{"formula": "V-W-Cr compound V₃W₂Cr₄", "sg": "P3̄m1", "xc": "r2SCAN meta-GGA", "bulk modulus B [GPa]": 259}
{"formula": "magnesium nickel antimonide (Mg₅Ni₅Sb)", "sg": "P3m1", "xc": "r2SCAN meta-GGA", "bulk modulus B [GPa]": 95}
{"formula": "C28H16Cd2N4O8", "sg": "P-1", "xc": "r2SCAN+rVV10", "bulk modulus B [GPa]": 27}
{"formula": "La-Cu-In compound LaCu₂In₃", "sg": "P6/mmm", "xc": "DFT (PBEsol)", "bulk modulus B [GPa]": 81}
{"formula": "bismuth tin selenide (Bi₄SnSe₇)", "sg": "P3̄m1", "xc": "r2SCAN+rVV10", "bulk modulus B [GPa]": 36}
{"formula": "Mg-Fe-Pt compound MgFePt₆", "sg": "Fm3̄m", "xc": "r2SCAN meta-GGA", "bulk modulus B [GPa]": 230}
{"formula": "scandium beryllium aluminum carbide (ScBeAlC₂)", "sg": "P3m1", "xc": "r2SCAN meta-GGA", "bulk modulus B [GPa]": 183}
{"formula": "K2Cd2Te3", "sg": "P41212", "xc": "r2SCAN+rVV10", "bulk modulus B [GPa]": 20}
{"formula": "Ba-Au-Al compound Ba₂Au₃Al", "sg": "Pmm2", "xc": "r2SCAN meta-GGA", "bulk modulus B [GPa]": 48}
{"formula": "KAl2GeAs", "sg": "P63mc", "xc": "r2SCAN+rVV10", "bulk modulus B [GPa]": 45}
{"formula": "ordered Ba₀.₅Sr₁.₅In", "sg": "Pmc2₁", "xc": "r2SCAN meta-GGA", "bulk modulus B [GPa]": 20}
{"formula": "Ni₂La₂SbP", "sg": "P6̄m2", "xc": "r2SCAN meta-GGA", "bulk modulus B [GPa]": 97}
{"formula": "nickel aluminum antimonide (Ni₆AlSb)", "sg": "P4/mmm", "xc": "r2SCAN meta-GGA", "bulk modulus B [GPa]": 195}
{"formula": "Nb-Mn-Rh compound NbMn₄Rh", "sg": "F4̄3m", "xc": "r2SCAN meta-GGA", "bulk modulus B [GPa]": 98}
{"formula": "Sc-Pd-Zn compound Sc₃PdZn₂", "sg": "P3̄m1", "xc": "r2SCAN meta-GGA", "bulk modulus B [GPa]": 94}
{"formula": "Gd-Au compound GdAu₂", "sg": "I4/mmm", "xc": "r2SCAN meta-GGA", "bulk modulus B [GPa]": 102}